First-principles data

compound	space group	system	method	result
SnAl₂CuSiAs₅	Cm, No. 8	-	r²SCAN	D_calc 4.63 g/cm^3; E_hull (compound itself excluded from the hull) 33 meV atom⁻¹; E_coh 3.61 eV/atom; DOS(EF) 0.06 per eV per atom
Ti4SnC2Se	P-6m2	at 20 GPa	PBEsol	calculated band gap 0.00 eV
ZnCu₄La₂Ge₃	P-4m2, No. 115	-	r²SCAN	C11 181 GPa; C12 40.9 GPa; C13 78.8 GPa; C33 143 GPa; C44 66.0 GPa; C66 45.4 GPa
F-terminated diamond(110) covered by HfC	-	-	r²SCAN	interfacial energy -2.90 J m⁻²